Computed values

Formula, experiment, Theory, Remark, Result
eulytite-type Bi4Ge3O12 (100)/SiO2 (001) [I-42d], -, r2SCAN+rVV10 with HSE06 band edges, -, valence band offset Ev(film) − Ev(substrate) 1.29 eV
cubic TlBr (110)/monoclinic ScAl3N4 (010) [wurtzite (11-20)], -, r2SCAN+rVV10 with HSE06 band edges, -, valence band offset Ev(film) − Ev(substrate) 0.223 eV; conduction band offset Ec(film) − Ec(substrate) -2.97 eV
Fd-3m La2Hf2O7(110) on P21/m PbTi3O7(100), -, r2SCAN+rVV10 with HSE06 band edges, -, valence band offset Ev(film) − Ev(substrate) -1.25 eV; conduction band offset Ec(film) − Ec(substrate) 1.37 eV
Fd-3m Si(111) on Pnma SrGd2O4(001), -, r2SCAN+rVV10 with HSE06 band edges, 4f levels left out, valence band offset Ev(film) − Ev(substrate) 2.14 eV; conduction band offset Ec(film) − Ec(substrate) -1.83 eV
tetragonal AgAuF4 (112)/rhombohedral KLuS2 (0001), -, r2SCAN+rVV10 with HSE06 band edges, -, valence band offset Ev(film) − Ev(substrate) -1.49 eV; conduction band offset Ec(film) − Ec(substrate) -2.48 eV
R-3m RbTmO2(0001) on R-3m TlErS2(0001), -, r2SCAN+rVV10 with HSE06 band edges, 4f levels left out, valence band offset Ev(film) − Ev(substrate) 1.01 eV; conduction band offset Ec(film) − Ec(substrate) 4.31 eV
tetragonal ZnF2 (100)/monoclinic ZrS3 (001), -, r2SCAN+rVV10 with HSE06 band edges, -, valence band offset Ev(film) − Ev(substrate) -3.37 eV; conduction band offset Ec(film) − Ec(substrate) 0.82 eV
cubic GaP (110)/orthorhombic Sb2S3 (100), -, r2SCAN+rVV10 with HSE06 band edges, -, valence band offset Ev(film) − Ev(substrate) 0.72 eV; conduction band offset Ec(film) − Ec(substrate) 1.15 eV
"trigonal CaSb2O6 (10-12)/tetragonal ZnGa2S4 (100), coincidence cell 2", -, r2SCAN+rVV10 with HSE06 band edges, -, valence band offset Ev(film) − Ev(substrate) -1.35 eV; conduction band offset Ec(film) − Ec(substrate) -0.118 eV
"Pnma ThS2(011) on Pm-3m BaSnO3(110), fit 2", -, r2SCAN+rVV10 with HSE06 band edges, -, valence band offset Ev(film) − Ev(substrate) 1.91 eV; conduction band offset Ec(film) − Ec(substrate) 0.969 eV
hexagonal GaN (10-10)/SiO2 (001) [P41212], "the interface of GaN with SiO2: valence band offset 2.4 eV (GaN's edge is the higher, ALD film, XPS), conduction band offset 3.6 eV (SiO2's edge is the higher, MBE film, in situ XPS/UPS)", r2SCAN+rVV10 with HSE06 band edges, -, valence band offset Ev(film) − Ev(substrate) 1.65 eV; conduction band offset Ec(film) − Ec(substrate) -2.71 eV
rhombohedral AgScO2 (11-20)/monoclinic Ga2S3 (010), -, r2SCAN+rVV10 with HSE06 band edges, -, valence band offset Ev(film) − Ev(substrate) -1.27 eV; conduction band offset Ec(film) − Ec(substrate) -0.72 eV
tetragonal Ag2BaGeS4 (100)/hexagonal BaAgP (0001), -, r2SCAN+rVV10 with HSE06 band edges, -, valence band offset Ev(film) − Ev(substrate) -1.42 eV; conduction band offset Ec(film) − Ec(substrate) -0.524 eV
orthorhombic CsO (010)/cubic InP (111)B, -, r2SCAN+rVV10 with HSE06 band edges, -, valence band offset Ev(film) − Ev(substrate) 0.135 eV; conduction band offset Ec(film) − Ec(substrate) 1.98 eV
cubic CuBr (110)/tetragonal InGaP2 (100) [zincblende (110)], -, r2SCAN+rVV10 with dielectric-dependent hybrid r2SCAN band edges, not checked against measurements, valence band offset Ev(film) − Ev(substrate) -0.44 eV; conduction band offset Ec(film) − Ec(substrate) 0.33 eV
chalcopyrite MgGeP2 (110)/tetragonal MgSiAs2 (110), -, r2SCAN+rVV10 with dielectric-dependent hybrid r2SCAN band edges, not checked against measurements, valence band offset Ev(film) − Ev(substrate) -0.35 eV; conduction band offset Ec(film) − Ec(substrate) -0.06 eV